formula, symmetry, system, theory, remark, result
CN2Nb2Ti, I4/mmm, -, r2SCAN meta-GGA, -, density of electronic states g(E) within roughly 0.2 eV on either side of the Fermi level 0.332 states/eV per atom
DyZn2, Imma, -, r2SCAN meta-GGA, -, superconducting gap Δ neglecting 4f magnetic moments 0.11 meV; London penetration depth λ_L without 4f magnetic moments 56 nm; SC coherence length (4f electrons treated as nonmagnetic) 630 nm; γ (with electron-phonon mass enhancement) 5.6 mJ/(K² mol of formula units); N(E_F) for both spins 0.53 per eV per atom; Drude plasma energy 4.3 eV
Mg4SiS6, Cc, -, r2SCAN meta-GGA, -, V_zz(Si) 0.79 ×10²¹ V/m²; EFG asymmetry parameter η at the Si site 0.81
lautite (AsCuS), -, -, r2SCAN meta-GGA, -, interband imaginary permittivity ε″ at 3 eV 13; interband imaginary permittivity ε″ at 5 eV 4.2
CdCl6TlTm, P-31c, -, r²SCAN+rVV10, -, V_zz(Tl) -1.23 ×10²¹ V/m²; EFG asymmetry parameter η at the Tl site 0.00; V_zz(Cd) 0.014 ×10²¹ V/m²; EFG asymmetry parameter η at the Cd site 0.00; V_zz(Cl) -5.53 ×10²¹ V/m²; EFG asymmetry parameter η at the Cl site 0.58
Br12Pr7Si, R-3, -, r²SCAN+rVV10, -, volume 33.4 Å3/atom
HIn8Sb8Te8Zn8, Cm, -, r²SCAN+rVV10, -, volume 30.4 Å3/atom
MoSi2(001)/monoclinic HfO2(10-1), -, -, r²SCAN+rVV10, -, shortest film–substrate distance 1.65 Å; potential step due to the interface dipole 0.984 eV
CsK2P, P-3m1, -, HSE06 hybrid DFT, -, computed direct gap E_g^dir 1.04 eV
Co2PdSn4, R-3m, "(0001) biaxial strain, ε = +0.75%", r2SCAN meta-GGA, without LO-TO splitting, highest Γ-point phonon frequency 207 1/cm
Sr4BiS2, Cmcm, -, HSE06 hybrid DFT, -, computed direct gap E_g^dir 0.72 eV; computed E_g^SOC 0.59 eV
magnesium cyanamide, P63/mmc, -, r2SCAN meta-GGA, -, "occupation n_2p per C atom 1.9; carbon 2p band centre (filled states only, valence band top at zero) -5.05 eV; occupation n_2p per N atom 4.2; nitrogen 2p band centre (filled states only, valence band top at zero) -3.62 eV"
NaO8Ta3, Ibam, Ta self-interstitial (Ta(i)), HSE06 hybrid DFT, -, (+4/+1) defect level above the top of the valence band 3.52 eV; (+4/+1) defect level below the bottom of the conduction band 0.71 eV
Rb4AgH5, R-3m, -, evGW@r²SCAN, -, computed energy band gap 3.24 eV
F6InTi, R-3, -, PBEsol+SOC, -, density of electronic states g(E) within roughly 0.2 eV on either side of the Fermi level 0.704 states/eV per atom; largest atomic spin magnetic moment 0.799 μ_B; maximum on-site orbital magnetic moment (absolute value) 0.069 μ_B
GaPPt5, P4/mmm, with the lattice vectors of Pt5SnP, r2SCAN meta-GGA, -, mean distance to the closest neighbouring atom 2.564 Å; average distance from the Ga site to its 12 nearest neighbors 2.843 Å
F6NiPt, R-3, -, WC, -, computed energy band gap 1.01 eV
BiCaO3, R3, -, r²SCAN shifted to the HSE06 gap, -, computed absorption threshold measured from the band-gap energy 0.53 eV; direct absorption edge (α = 10 μm⁻¹) 2.30 eV; optical absorption coefficient for vertical transitions at a wavelength of 589 nm 0.00 per μm; photovoltaic efficiency limit of a 0.5 μm film from direct optical transitions 12.0 %
AlCs3Ge2O7, C2/c, hole transport, r²SCAN + SOC, "The holes are so heavy that they may hop rather than move in bands, which the calculation assumes", maximum power factor divided by relaxation time at room temperature 3.7 ×10¹⁰ W/(m K² s); maximum power factor divided by relaxation time at 600 K 3.5 ×10¹⁰ W/(m K² s); maximum power factor divided by relaxation time at 900 K 3.4 ×10¹⁰ W/(m K² s)
lithium tetrafluoroaurate, C2/c, -, r²SCAN shifted to the HSE06 gap, -, static index of refraction (electronic only) 1.65; ε_∞ 2.71; refractive index at a wavelength of 589 nm 1.67; Δn (long-wavelength limit) 0.160; birefringence at 589 nm 0.173; constringence 42
IrO9V3, C2/c, vanadium-on-Ir antisite, r²SCAN with HSE06 band edges, further charges may be stable, (+2/+1) defect level above the top of the valence band 0.06 eV; (+2/+1) defect level below the bottom of the conduction band 1.61 eV; (+1/0) defect level above the top of the valence band 0.69 eV; (+1/0) defect level below the bottom of the conduction band 0.98 eV
CsNpO4, P21/c, -, r2SCAN meta-GGA, -, mean Bader atomic volume of cesium 34.1 Å³; mean Bader atomic volume of neptunium 13.8 Å³; mean Bader atomic volume of oxygen 16.1 Å³
CeO6Rb3Y2, C2/m, -, r²SCAN+U, -, mean Bader charge on rubidium atoms 0.80 e; mean Bader charge on cerium atoms 2.03 e; mean Bader charge on yttrium atoms 2.17 e; mean Bader charge on oxygen atoms -1.46 e
K2U2ZrS6, C2/m, -, r²SCAN+rVV10, -, total magnetic moment per atom 0.55 μB/atom
FeGa3Sc3Sn2, P-62m, -, HSE06 hybrid DFT, -, computed energy band gap 0.00 eV
K2ZnF4, I4/mmm, -, r2SCAN meta-GGA, -, absolute value of eQV_zz/h at the zinc nucleus 5.55 MHz; highest ν_NQR(Zn) 1.66 MHz
Ni4PdPt, C2/m, -, r2SCAN meta-GGA, -, volume 12.2 Å3/atom
NOTi2, P-62m, (2+2) SL, GGA-PBEsol, -, volume 10.2 Å3/atom
Cu5InSi2Se8, C2, -, r²SCANh, -, volume 21.6 Å3/atom
Rb2AgF6, I4/mmm, -, r²SCAN shifted to the HSE06 gap, -, computed absorption threshold measured from the band-gap energy 0.36 eV; direct absorption edge (α = 10 μm⁻¹) 2.69 eV; optical absorption coefficient for vertical transitions at a wavelength of 589 nm 0.034 per μm; photovoltaic efficiency limit of a 0.5 μm film from direct optical transitions 7.9 %
CGe2Ni2Y2, C2/m, at a pressure of 16 GPa, r2SCAN meta-GGA, -, unit-cell parameter a 10.38 Å; cell parameter along the b axis 3.823 Å; unit-cell edge length c 6.560 Å; mass per unit volume 7.375 g cm⁻³; mean distance to the closest neighbouring atom 2.125 Å; minimum first-shell distance around Ge 2.276 Å
Al3C3Sc, P63/mmc, electron transport, HSE06 + SOC, -, thermopower S with 1e+18 carriers/cm³ at 900 K -342 μV/K; thermopower S with 1e+19 carriers/cm³ at 900 K -441 μV/K; thermopower S with 1e+20 carriers/cm³ at 900 K -256 μV/K; thermopower S with 1e+21 carriers/cm³ at 900 K -97 μV/K